Calculated properties

Ca2NPZn (P21/m) by r2SCAN + SOC -> undoped Seebeck coefficient with scattering by density of states (600 K) 951 μV/K, undoped Seebeck coefficient with scattering by density of states (900 K) 648 μV/K
Bi2Ni4Sb2Zr3 (I-42m) by HSE06 + SOC -> undoped Seebeck coefficient with scattering by density of states (300 K) -296 μV/K, undoped Seebeck coefficient with scattering by density of states (600 K) -44 μV/K, undoped Seebeck coefficient with scattering by density of states (900 K) -24 μV/K
B2S4Sn (Cccm) by r2SCAN + SOC -> undoped Seebeck coefficient with scattering by density of states (900 K) 508 μV/K
AsNbSi (P4/nmm) by HSE06 + SOC -> undoped Seebeck coefficient with scattering by density of states (300 K) -9 μV/K, undoped Seebeck coefficient with scattering by density of states (600 K) -13 μV/K, undoped Seebeck coefficient with scattering by density of states (900 K) -17 μV/K
Bi2O2Se (C2/c) by HSE06 + SOC -> undoped Seebeck coefficient with scattering by density of states (900 K) -787 μV/K
Cu2HgSiTe2S2 (C2) by r2SCAN + SOC (remark: The undoped crystal's own electrons and holes change the coefficient by 10 μV/K or more up to 10¹⁸ per cm³ at 600 K and up to 10¹⁹ at 900 K, and the second set's often at heavier doping and lower temperature too. Those values, of which some even have their sign reversed, hang on the gap, and on giving electrons and holes the same relaxation time. r2SCAN usually makes a gap too narrow. HSE06 gives these bands a gap of 0.96 eV) -> undoped Seebeck coefficient with scattering by density of states (300 K) -572 μV/K, undoped Seebeck coefficient with scattering by density of states (600 K) -298 μV/K, undoped Seebeck coefficient with scattering by density of states (900 K) -202 μV/K
Hg2MgTe3 (Cmc21) by r2SCAN + SOC (remark: The undoped crystal's own electrons and holes change the coefficient by 10 μV/K or more up to 10¹⁸ per cm³ at 600 K and up to 10¹⁹ at 900 K, and the second set's often at heavier doping and lower temperature too. Those values, of which some even have their sign reversed, hang on the gap, and on giving electrons and holes the same relaxation time. r2SCAN usually makes a gap too narrow. HSE06 gives these bands a gap of 0.83 eV) -> undoped Seebeck coefficient with scattering by density of states (300 K) -890 μV/K, undoped Seebeck coefficient with scattering by density of states (600 K) -440 μV/K, undoped Seebeck coefficient with scattering by density of states (900 K) -288 μV/K
Ag2GeO3 (Cmc21) by HSE06 + SOC -> undoped Seebeck coefficient with scattering by density of states (600 K) -1008 μV/K, undoped Seebeck coefficient with scattering by density of states (900 K) -675 μV/K
Li2Si (R-3m) by HSE06 + SOC -> undoped Seebeck coefficient with scattering by density of states (300 K) -1 μV/K, undoped Seebeck coefficient with scattering by density of states (600 K) -2 μV/K, undoped Seebeck coefficient with scattering by density of states (900 K) -2 μV/K
D024 HfPt3 by r2SCAN + SOC (remark: The undoped crystal's own electrons and holes change the coefficient by 10 μV/K or more up to 10²⁰ per cm³ at 300 K, up to 10²¹ at 600 K and up to 10²¹ at 900 K, and the second set's often at heavier doping and lower temperature too. Those values, of which some even have their sign reversed, hang on the overlap, and on giving electrons and holes the same relaxation time. HSE06 gives these bands no gap) -> undoped Seebeck coefficient with scattering by density of states (300 K) 5 μV/K, undoped Seebeck coefficient with scattering by density of states (600 K) -1 μV/K, undoped Seebeck coefficient with scattering by density of states (900 K) -7 μV/K
In5Sr3 (Cmcm) by HSE06 + SOC -> undoped Seebeck coefficient with scattering by density of states (300 K) 1 μV/K, undoped Seebeck coefficient with scattering by density of states (600 K) 5 μV/K, undoped Seebeck coefficient with scattering by density of states (900 K) 10 μV/K
PrBi2O4Br (P4/mmm) by r2SCAN + SOC -> undoped Seebeck coefficient with scattering by density of states (900 K) -810 μV/K
ordered Mg0.25Hg0.75Te (I-42m) by r2SCAN + SOC (remark: The undoped crystal's own electrons and holes change the coefficient by 10 μV/K or more up to 10¹⁸ per cm³ at 300 K, up to 10¹⁹ at 600 K and up to 10¹⁹ at 900 K, and the second set's often at heavier doping and lower temperature too. Those values, of which some even have their sign reversed, hang on the gap, and on giving electrons and holes the same relaxation time. r2SCAN usually makes a gap too narrow. HSE06 gives these bands a gap of 0.54 eV) -> undoped Seebeck coefficient with scattering by density of states (300 K) -268 μV/K, undoped Seebeck coefficient with scattering by density of states (600 K) -128 μV/K, undoped Seebeck coefficient with scattering by density of states (900 K) -91 μV/K
Bi2MgTe4 (R-3m) by r2SCAN + SOC (remark: The undoped crystal's own electrons and holes change the coefficient by 10 μV/K or more up to 10¹⁸ per cm³ at 300 K, up to 10¹⁹ at 600 K and up to 10²⁰ at 900 K, and the second set's often at heavier doping and lower temperature too. Those values, of which some even have their sign reversed, hang on the gap, and on giving electrons and holes the same relaxation time. r2SCAN usually makes a gap too narrow. HSE06 gives these bands a gap of 0.16 eV) -> undoped Seebeck coefficient with scattering by density of states (300 K) -117 μV/K, undoped Seebeck coefficient with scattering by density of states (600 K) -89 μV/K, undoped Seebeck coefficient with scattering by density of states (900 K) -67 μV/K
As3GeInZn (Cm) by r2SCAN + SOC (remark: The undoped crystal's own electrons and holes change the coefficient by 10 μV/K or more up to 10¹⁹ per cm³ at 300 K, up to 10¹⁹ at 600 K and up to 10²⁰ at 900 K, and the second set's often at heavier doping and lower temperature too. Those values, of which some even have their sign reversed, hang on the gap, and on giving electrons and holes the same relaxation time. r2SCAN usually makes a gap too narrow. HSE06 gives these bands a gap of 0.25 eV) -> undoped Seebeck coefficient with scattering by density of states (300 K) -75 μV/K, undoped Seebeck coefficient with scattering by density of states (600 K) -41 μV/K, undoped Seebeck coefficient with scattering by density of states (900 K) -38 μV/K
Al3C3Y (P63/mmc) by r2SCAN + SOC (remark: The undoped crystal's own electrons and holes change the coefficient by 10 μV/K or more up to 10¹⁸ per cm³ at 300 K, up to 10¹⁹ at 600 K and up to 10²⁰ at 900 K, and the second set's often at heavier doping and lower temperature too. Those values, of which some even have their sign reversed, hang on the gap, and on giving electrons and holes the same relaxation time. r2SCAN usually makes a gap too narrow. HSE06 gives these bands a gap of 0.60 eV) -> undoped Seebeck coefficient with scattering by density of states (300 K) 118 μV/K, undoped Seebeck coefficient with scattering by density of states (600 K) 39 μV/K, undoped Seebeck coefficient with scattering by density of states (900 K) -4 μV/K
CuSScSrTe2 (Cmcm) by r2SCAN + SOC (remark: The undoped crystal's own electrons and holes change the coefficient by 10 μV/K or more up to 10¹⁸ per cm³ at 600 K and up to 10¹⁹ at 900 K, and the second set's often at heavier doping and lower temperature too. Those values hang on the gap, and on giving electrons and holes the same relaxation time. r2SCAN usually makes a gap too narrow. HSE06 gives these bands a gap of 0.90 eV) -> undoped Seebeck coefficient with scattering by density of states (300 K) 160 μV/K, undoped Seebeck coefficient with scattering by density of states (600 K) 20 μV/K, undoped Seebeck coefficient with scattering by density of states (900 K) -14 μV/K
CoHfP (Pnma) by HSE06 + SOC -> undoped Seebeck coefficient with scattering by density of states (300 K) -25 μV/K, undoped Seebeck coefficient with scattering by density of states (600 K) -46 μV/K, undoped Seebeck coefficient with scattering by density of states (900 K) -50 μV/K
monoclinic BaBiO3 (C2/m) by HSE06 + SOC -> undoped Seebeck coefficient with scattering by density of states (600 K) -471 μV/K, undoped Seebeck coefficient with scattering by density of states (900 K) -317 μV/K
Cu3SbS3 (P212121) by HSE06 + SOC -> undoped Seebeck coefficient with scattering by density of states (900 K) -480 μV/K
AuGeSc (P63mc) by HSE06 + SOC -> undoped Seebeck coefficient with scattering by density of states (300 K) 113 μV/K, undoped Seebeck coefficient with scattering by density of states (600 K) 67 μV/K, undoped Seebeck coefficient with scattering by density of states (900 K) 48 μV/K
AsBePSn (I212121) by HSE06 + SOC -> undoped Seebeck coefficient with scattering by density of states (900 K) 297 μV/K
ReSTe (F-43m) by r2SCAN + SOC (remark: The undoped crystal's own electrons and holes change the coefficient by 10 μV/K or more up to 10¹⁹ per cm³ at 300 K, up to 10¹⁹ at 600 K and up to 10²⁰ at 900 K, and the second set's often at heavier doping and lower temperature too. Those values hang on the gap, and on giving electrons and holes the same relaxation time. r2SCAN usually makes a gap too narrow. HSE06 gives these bands a gap of 0.43 eV) -> undoped Seebeck coefficient with scattering by density of states (300 K) 164 μV/K, undoped Seebeck coefficient with scattering by density of states (600 K) 155 μV/K, undoped Seebeck coefficient with scattering by density of states (900 K) 138 μV/K
Ga2Hf (I41/amd) by HSE06 + SOC -> undoped Seebeck coefficient with scattering by density of states (600 K) 5 μV/K, undoped Seebeck coefficient with scattering by density of states (900 K) 11 μV/K